Computed values

At the r2SCAN+U level, Li2MnVF6 in R3 shows a unit cell volume (hexagonal axes, Z = 6) of 657.0 Å³ and a volume per atom of 10.95 Å³. According to optB88-vdW, GeSi$_3$ in P2/m has a unit cell volume (8 atoms) of 169.6 Å³. At the r2SCAN meta-GGA level, AgGa$_7$ in Fm$\bar{3}$m shows a unit cell volume of 564.2 Å³, a number of atoms in the cell of 32 and a volume per atom of 17.63 Å³. At the GGA-PBEsol level, K2PtTeSe in C2/m shows a unit cell volume of 584.9 Å³ and a number of atoms in the cell of 20. According to GFN1-xTB (tight binding), GaAlP$_2$ in Pmn2$_1$ has a unit cell volume (8 atoms) of 175.6 Å³ and a volume per atom of 21.94 Å³. According to r2SCAN meta-GGA, ZrFe$_4$B in P6/mmm has a unit cell volume (Z = 2) of 147.4 Å³. At the r2SCAN meta-GGA level, Ag$_2$ZnSiTe$_4$ in I$\bar{4}$ shows a unit cell volume of 477.4 Å³ and a number of formula units Z of 2. At the GGA-PBEsol level, RbO2Cl in Cmcm shows a unit cell volume of 319.2 Å³ and a number of atoms in the cell of 16. At the GGA-PBEsol level, In$_3$Ga$_3$AsN$_5$ in Pm shows a unit cell volume (Z = 2) of 372.0 Å³. According to GGA-PBE, WAl$_3$N$_2$ in Imm2 has a unit cell volume of 139.2 Å³ and a number of atoms in the cell of 12. At the r2SCAN+D4 level, TiNI in R$\bar{3}$m shows a unit cell volume (hexagonal axes, Z = 6) of 335.5 Å³ and a volume per atom of 18.64 Å³. According to GGA-PBEsol, Ti6Co5Cu in Immm has a unit cell volume of 309.5 Å³ and a number of atoms in the cell of 24.